Simulation summary

When cubic MgCo2O4 (space group Fd-3m, #227) is calculated with r2SCAN, the total moment μ_tot is 0.00 μB per formula unit.
When hexagonal AcIr3B2 (space group P6/mmm, #191) is calculated with r2SCAN, the total moment μ_tot is 0.00 μB per formula unit.
When Mn3AlI7 (space group R-3) is calculated with r²SCAN+U+rVV10, the total moment μ_tot is 0.00 μB per formula unit.
We ran MS0 on CoPdNi2N (space group P4/mmm) (remark: not the ground state) and found that its total moment μ_tot is 0.91 μB per formula unit.
When tetragonal LuCu2Si2 (space group I4/mmm, #139) is calculated with PBE, the total moment μ_tot is 0.00 μB per formula unit.
We ran AM05 on orthorhombic VS2 (space group Pnnm, #58) (remark: another spin order may be lower) and found that its total moment μ_tot is 0.78 μB per formula unit.
When tetragonal TlBC4N4 (space group I4_1/a, #88) is calculated with r2SCAN, the total moment μ_tot is 0.00 μB per formula unit.
When cubic LuRu2Ga (space group Fm-3m, #225) is calculated with r2SCAN, the total moment μ_tot is 0.00 μB per formula unit.
We ran r2SCAN on rhombohedral Ta8Os3Ir5Be3Al3Sn5 (space group R3m, #160) and found that its total moment μ_tot is 0.00 μB per formula unit.
We ran LDA on tetragonal Fe3RuZn2Ge2 (space group I4mm, #107) (remark: another spin order may be lower) and found that its total moment μ_tot is 2.87 μB per formula unit.
We ran rev-vdW-DF2 on tetragonal PuOI (space group P4/nmm, #129) (remark: other calculations of this phase find no net moment) and found that its total moment μ_tot is 5.00 μB per formula unit.
When NiS (space group R-3m) is calculated with PBE, the total moment μ_tot is 0.00 μB per formula unit.
We ran BLYP on hexagonal BaV6O11 (space group P6_3/mmc, #194) and found that its total moment μ_tot is 10.00 μB per formula unit.
When SrBiI (space group P4/nmm) is calculated with r²SCAN+rVV10, the total moment μ_tot is 0.00 μB per formula unit.
We ran r2SCAN on tetragonal Ti3Mo2 (space group I4/mmm, #139) and found that its total moment μ_tot is 0.58 μB per formula unit.
When Pd4SnAs (space group Pnma) is calculated with r2SCAN, the total moment μ_tot is 0.00 μB per formula unit.
When cubic NaNbF6 (space group Fm-3m, #225) is calculated with HSE06, the total moment μ_tot is 0.00 μB per formula unit.
We ran r²SCANh on tetragonal K2LiYP2 (space group P-4m2, #115) and found that its total moment μ_tot is 0.00 μB per formula unit.
When monoclinic MnFe2Ni3 (space group P2/m, #10) is calculated with PW91 (remark: another spin order may be lower), the total moment μ_tot is 10.39 μB per formula unit.
We ran r²SCAN+rVV10 on orthorhombic Ag2BiGeO5 (space group Pbca, #61) and found that its total moment μ_tot is 0.00 μB per formula unit.
When orthorhombic CrRh6Zn5 (space group Cmmm, #65) is calculated with r2SCAN, the total moment μ_tot is 2.36 μB per formula unit.
We ran r2SCAN on rhombohedral SrRuO3 (space group R-3, #148) (remark: the magnetic order is undecided) and found that its total moment μ_tot is 0.00 μB per formula unit.
We ran PBEsol on rhombohedral Sc2FeCo3 (space group R-3m, #166) (remark: doubtful: two programs disagree under PBEsol) and found that its total moment μ_tot is 3.63 μB per formula unit.
We ran r2SCAN on chalcopyrite ZnGeAs2 and found that its total moment μ_tot is 0.00 μB per formula unit.
When rhombohedral TiVO3 (space group R3c, #161) is calculated with LDA (remark: not the ground state), the total moment μ_tot is 1.70 μB per formula unit.
We ran r2SCAN on Gd2CH2 (space group P-3m1) and found that its total moment μ_tot is 14.0 μB per formula unit.
We ran HSE06 on monoclinic RbCr3O8 (space group C2/m, #12) and found that its total moment μ_tot is 0.00 μB per formula unit.
When Li4CrH4O (space group I4/m) is calculated with r2SCAN, the total moment μ_tot is 0.00 μB per formula unit.
We ran PBE on Ba2CuO2I (space group C2/m) and found that its total moment μ_tot is 0.00 μB per formula unit.
We ran r²SCAN+U on monoclinic KV3O6 (space group C2/c, #15) and found that its total moment μ_tot is 0.00 μB per formula unit.
We ran r²SCAN+rVV10 on orthorhombic TaMnIrNi (space group Pmmm, #47) (remark: another spin order may be lower) and found that its total moment μ_tot is 2.78 μB per formula unit.
We ran r2SCAN on tetragonal Tm4RuPt11 (space group P4/m, #83) (remark: 4f moments left out) and found that its total moment μ_tot is 0.00 μB per formula unit.